Formula & Symmetry & Case & Functional & Result \\
\hline
CdSbO₃ & R3, No. 146 & neutral v_{Cd} defect (site 2 of 2), 30-site supercell, all Δμ = 0 relative to the elemental phases & SevenNet-l3i5 (machine-learned potential) & E_f 0.93 eV \\
Ca₂Pd₄Ge₃Sb & P4̄m2, No. 115 & - & r2SCAN & reflectivity (450 nm) 40 %; reflectivity (550 nm) 64 %; reflectivity (633 nm) 68 %; reflectivity (650 nm) 69 % \\
Au₂TiAl & Fm3̄m, No. 225 & - & r2SCAN & interband part of Im ε(ω) at a photon energy of 3 eV 14; interband part of Im ε(ω) at a photon energy of 5 eV 8.6 \\
Nb₃S₅ & P1, No. 1 & holes & HSE06 + spin-orbit coupling & maximum S²σ/τ at room temperature 4.4 ×10¹⁰ W/(m K² s); maximum S²σ/τ at 600 K 9.2 ×10¹⁰ W/(m K² s); maximum S²σ/τ at 900 K 16 ×10¹⁰ W/(m K² s) \\